Computed values

[r2SCAN+D4] Cl2S18 (C2): unit-cell volume (40 atoms) = 1069 Å³
[DFT (r2SCAN)] NdNiRuP2 (P4/nmm): unit-cell volume (10 atoms) = 155.6 Å³
[DFT (PBEsol)] Ag5Sn2 (P4/mmm): unit cell volume = 138.4 Å³, number of formula units Z = 1
[hybrid DFT (HSE06)] AuIrSe2 (R-3m): cell volume (hexagonal axes) = 267.0 Å³, number of atoms in the cell = 12
[N12] LiC2HO2 (P-1): unit cell volume (12 atoms) = 117.8 Å³, volume per atom = 9.816 Å³
[OFR2] rock-salt gallium phosphide (Fm-3m): unit-cell volume = 132.7 Å³, number of atoms in the cell = 8, volume per atom = 16.59 Å³
[vdW-DF-C09] Cd2Ir (Fm-3m): volume of the unit cell = 248.5 Å³, number of atoms in the cell = 12
[DFT (r2SCAN)] Ca2IrPd3Si4 (P-4m2): volume of the unit cell = 171.2 Å³, number of formula units Z = 1, volume per atom = 17.12 Å³
[Tersoff (force field)] wurtzite beryllium oxide: unit cell volume = 29.66 Å³, number of formula units Z = 2, volume per atom = 7.415 Å³
[DFT (PBEsol)] CdSSe2TeZn3 (Ima2): conventional cell volume = 777.8 Å³, number of formula units Z = 4
[hybrid DFT (HSE06)] antifluorite dimagnesium carbide: unit cell volume (Z = 4) = 158.5 Å³
[DFT (r2SCAN)] CdPd3 (P63/mmc): conventional cell volume = 127.3 Å³, number of atoms in the cell = 8, volume per atom = 15.91 Å³
[DFT (r2SCAN)] As4In7Sb3 (R3): unit cell volume (hexagonal axes, Z = 3) = 1312 Å³, volume per atom = 31.25 Å³
[DFT (r2SCAN)] SrB2O4 (Pbcn): volume of the conventional unit cell (Z = 4) = 344.1 Å³, volume per atom = 12.29 Å³
[PET-OMat-S (machine-learned potential)] CsCl-type thallium(I) iodide (Pm-3m): unit cell volume = 78.76 Å³, number of formula units Z = 1
[r2SCAN+rVV10] LiAlSiS4 (I-4): unit cell volume (14 atoms) = 292.6 Å³